At the r2SCAN level, tetragonal Nb2Be in I4/mcm, No. 140 shows a mean atomic volume of 14.8 Å^3/atom. At the r2SCAN level, the 119Sn Mössbauer spectrum of LaY2SnN in P4/mmm shows an isomer shift at Sn nuclei (CaSnO3 or SnO2 standard) of 1.70 mm/s, a nuclear quadrupole splitting of Sn of -0.64 mm/s, an electric field gradient (EFG) Vzz at tin nuclei of 7.72 ×10²¹ V/m² and an asymmetry parameter of the electric field gradient at Sn of 0.00. At the r2SCAN level, tetragonal VMnRh2 in P4/mmm, No. 123 shows a slope of ln(magnetic moment) vs. ln(volume) of 1.78 and a bulk modulus of elasticity of 173 GPa. According to r2SCAN, orthorhombic Eu2Pb in Pnma, No. 62 has a worst-axis resistivity scaling figure of merit ρ0 × λ of 304 ×10⁻¹⁶ Ω m². At the HSE06 level, monoclinic RhO(PO4) in C2/c, No. 15 shows a calculated band gap in one spin channel of 3.64 eV. At the r2SCAN level, monoclinic Y3Co2Zn4 in C2/m, No. 12 shows an antiferromagnetic-to-paramagnetic transition temperature of 472 K, a mean-field ordering temperature of 580 K, a magnon bandwidth of 366 meV and a spin-wave velocity along the fastest direction of 120 km/s. At the r2SCAN level, Ti3Ni4Bi4 in I-42m (at 300 K) shows a phononic part of the thermal conductivity for heat flow along the crystallographic a axis of 8.1 W/(m K), a lattice thermal conductivity along the b axis of 8.1 W/(m K) and a lattice thermal conductivity along [001] of 7.5 W/(m K). At the r2SCAN level, triclinic AuIrF6 in P-1, No. 2 shows an energy above hull (E_hull) of 31 meV per atom, an atomization energy per atom of 3.38 eV/atom, a ρ of 7.34 g/cc and a formation energy per atom including spin-orbit coupling of -1.416 eV/atom.